Simulation summary

1. trigonal Co-Pd-Ga compound Co₂PdGa₃ [No. 164]: r2SCAN conventional cell volume 76.62 Å³, number of formula units Z 1
2. chalcopyrite MgGeAs₂: r2SCAN conventional cell volume (Z = 4) 395.5 Å³
3. orthorhombic ordered In₀.₈Ga₀.₂As [No. 44]: PBEsol+D3(BJ) conventional cell volume (20 atoms) 535.4 Å³
4. C15 CaPd₂: r2SCAN conventional cell volume (Z = 8) 451.0 Å³
5. tetragonal Hf₃NbO₈ (hafnium niobium oxide) [No. 115]: SevenNet-l3i5 (machine-learned potential) conventional cell volume (Z = 1) 135.7 Å³
6. orthorhombic PbSn₃Te₂Se₂ [No. 65]: WC conventional cell volume (16 atoms) 479.3 Å³
7. H30Si14C6O25 [P-6]: r2SCAN+rVV10 conventional cell volume (Z = 1) 966.0 Å³, volume per atom 12.88 Å³
8. tetragonal InBSb₂ [No. 115]: PBE conventional cell volume 105.9 Å³, number of atoms in the cell 4
9. tetragonal LaOCl [No. 129]: LAK conventional cell volume (Z = 2) 121.0 Å³
10. hexagonal Ti-Pd compound Ti₃Pd₁₃ [No. 187]: EAM (force field) conventional cell volume 248.1 Å³, number of atoms in the cell 16
11. orthorhombic Ba₃Fe₈Ge₂As₆ [No. 38]: PBE conventional cell volume (38 atoms) 814.3 Å³, volume per atom 21.43 Å³
12. tetragonal CuFeCl₄ (copper iron chloride) [No. 82]: r2SCAN conventional cell volume (Z = 2) 302.0 Å³, volume per atom 25.17 Å³